BaSn₂Cl₆ in No. 12 was studied in r2SCAN+rVV10, where its calculated smallest direct gap equals 3.48 eV and its calculated band gap with SOC equals 3.42 eV. Within r2SCAN+U, Li₃Ti₂V₃O₁₀ in No. 1 is found to have a calculated smallest direct gap of 1.37 eV. KLiPuCl₆ in No. 163 was studied in r2SCAN+U, where its calculated smallest direct gap equals 1.67 eV and its calculated band gap with SOC equals 1.56 eV. Within HSE, K₃LiGe₂Si₂ in No. 62 is found to have a calculated smallest direct gap of 1.95 eV and a calculated band gap with SOC of 1.95 eV.